Calculations on Nb2PtAl3 (Cmmm) with BEEF-vdW (remark: without LO-TO splitting) yield a highest zone-center phonon frequency of 333 cm-1.
Calculations on TeSe2 (C2, monoclinic) with r2SCAN+rVV10 yield a bulk modulus of 22 GPa.
With r2SCAN+rVV10, we obtain for amorphous Ag5Ge9Te66S20 (at.%) (remark: a learned potential made the glass; this method failed its lab check; its conductivities tend to be low) a Allen-Feldman thermal conductivity (100 K) of 0.135 W/(m K), a Allen-Feldman thermal conductivity (150 K) of 0.141 W/(m K), a Allen-Feldman thermal conductivity (200 K) of 0.143 W/(m K), a Allen-Feldman thermal conductivity (250 K) of 0.144 W/(m K), a Allen-Feldman thermal conductivity (400 K) of 0.145 W/(m K) and a Allen-Feldman thermal conductivity (500 K) of 0.145 W/(m K).
With r2SCAN+rVV10, we obtain for CsKPo (Pnma) a mean Bader charge (Cs) of 0.72 e, a mean Bader charge (K) of 0.75 e and a mean Bader charge (Po) of -1.47 e.
With rev-vdW-DF2, we obtain for C8H18N2Te4 (C2/m) a hole mass (harmonic mean over directions) of 1.074 m_e.
With r2SCAN, we obtain for melilite-type Na2LiBe2F7 a calculated least direct gap of 8.32 eV.
With r2SCAN, we obtain for Hf2TiAuN (P4/mmm) a bulk modulus of 186 GPa.
Calculations on half-Heusler HfCoSb (F-43m) with RPBE yield a volume of 19 Å³/atom.
Calculations on Sb3O7F (Cmmm, orthorhombic) with r2SCAN yield a bulk over shear modulus of 1.74, a longitudinal sound speed of 7.70 km/s, a transverse sound speed of 4.39 km/s, a mean sound speed of 4.88 km/s, a Debye temperature of 636 K and a minimum lattice thermal conductivity of 1.8 W/(m K).
Calculations on Zr2CoPtCu2Sn2 (P-4m2, tetragonal) with HSE06 yield a lowest optical phonon at the zone centre (negative if imaginary) of 38.03 cm⁻¹.
With HSE06, we obtain for SiBr2F10 (P21/c, monoclinic) a calculated least direct gap of 5.11 eV and a calculated band gap with spin-orbit coupling of 5.01 eV.
Calculations on Ir3ZnGa2 (P4/mmm, tetragonal) with MACE-MPA-0 (machine-learned potential) yield a shear modulus (Hill average) of 75.04 GPa, a Young's modulus (Hill average) of 203.1 GPa, an elastic constant C11 of 309.7 GPa, an elastic constant C12 of 197.6 GPa, an elastic constant C13 of 193.2 GPa and an elastic constant C33 of 293.7 GPa.
With r2SCAN, we obtain for VFe2Co (P4/mmm, tetragonal) a log moment slope with log volume of 1.00 and a hydrostatic bulk modulus of 160 GPa.
With r2SCAN+rVV10 with dielectric-dependent hybrid r2SCAN band edges, we obtain for tetragonal CuInSe2(103) covered by tetragonal AgGaS2(103) (remark: not checked against measurements) a valence offset (film less substrate) of -0.93 eV and a conduction offset (film less substrate) of 0.95 eV.
Calculations on K2USnSe4 (P2/m, monoclinic) with r2SCAN+rVV10 yield a band centre from the valence band top (filled shells, Sn 5s) of -5.42 eV, an electrons per atom (filled shells, Sn 5p) of 1.7, an electrons per atom (filled shells, Se 4p) of 4.7 and a band centre from the valence band top (filled shells, Se 4p) of -2.54 eV.
Calculations on PbZn2HgS4 (I-42m) with LDA (remark: doubtful: it includes the strain energy of another functional's geometry) yield a formation energy of -0.5 eV/atom.
With r2SCAN with spin–orbit coupling, we obtain for free holes in KPt2Se3 (R-3m, rhombohedral) (remark: The undoped crystal's own electrons and holes change the coefficient by 10 μV/K or more up to 10¹⁹ per cm³ at 900 K, and the second set's often at heavier doping and lower temperature too. Those values, of which some even have their sign reversed, hang on the gap, and on giving electrons and holes the same relaxation time. r2SCAN usually makes a gap too narrow. HSE06 gives these bands a gap of 1.44 eV) a Seebeck coefficient at 600 K (doping 1e+18 per cm³) of 693 μV/K, a Seebeck coefficient at 600 K (doping 1e+19 per cm³) of 498 μV/K, a Seebeck coefficient at 600 K (doping 1e+20 per cm³) of 302 μV/K and a Seebeck coefficient at 600 K (doping 1e+21 per cm³) of 122 μV/K.
With r2SCAN+U+rVV10, we obtain for saltonseaite (K3NaMnCl6) a Curie Weiss temperature of -2.3 K.
Calculations on MgNiP2O7 (P-1, triclinic) with r2SCAN+U yield an electron density of states mass of 23 m_e, an effective density of conduction states at 300 K of 2.8e+21 per cm³, a distance to the next conduction band of its spin of 0.05 eV, a hole mass of 12 m_e, a hole density of states mass of 12 m_e and an effective density of valence states at 300 K of 9.9e+20 per cm³.
With r2SCAN, we obtain for CaRhSn (Pnma) a mean Bader basin volume (Ca) of 13.9 Å³, a mean Bader basin volume (Rh) of 26.6 Å³ and a mean Bader basin volume (Sn) of 24.9 Å³.
With r2SCAN, we obtain for Ca3La2Sn4 (P21/c) a mean Bader basin volume (Ca) of 15.5 Å³, a mean Bader basin volume (La) of 27.4 Å³ and a mean Bader basin volume (Sn) of 45.2 Å³.
Calculations on SrYZn10 (Pmmm, orthorhombic) with r2SCAN yield an absorption of a small sphere in water (400 to 700 nm) of 12 μm²/μm³ and an absorption of a small sphere in water (700 to 1350 nm) of 6.0 μm²/μm³.
Calculations on BaCo2F6 (P-31m, trigonal) ([11-20] axis strained by +2.4%, remaining dimensions unchanged) with PBEsol (remark: without LO-TO splitting) yield a highest zone-center phonon frequency of 431 cm-1.
Calculations on bismuthinite (bismuth sulfide) (Pnma, orthorhombic) with r2SCAN with spin–orbit coupling (remark: The undoped crystal's own electrons and holes change the coefficient by 10 μV/K or more up to 10¹⁸ per cm³ at 900 K, and the second set's often at heavier doping and lower temperature too. Those values hang on the gap, and on giving electrons and holes the same relaxation time. r2SCAN usually makes a gap too narrow) yield a undoped conductivity over relaxation time (a, 600 K) of 0.00012 ×10¹⁸ per Ω m s, a undoped conductivity over relaxation time (a, 900 K) of 0.0072 ×10¹⁸ per Ω m s, a undoped conductivity over relaxation time (b, 600 K) of 0.00015 ×10¹⁸ per Ω m s, a undoped conductivity over relaxation time (b, 900 K) of 0.011 ×10¹⁸ per Ω m s, a undoped conductivity over relaxation time (c, 600 K) of 9.7e-05 ×10¹⁸ per Ω m s and a undoped conductivity over relaxation time (c, 900 K) of 0.0067 ×10¹⁸ per Ω m s.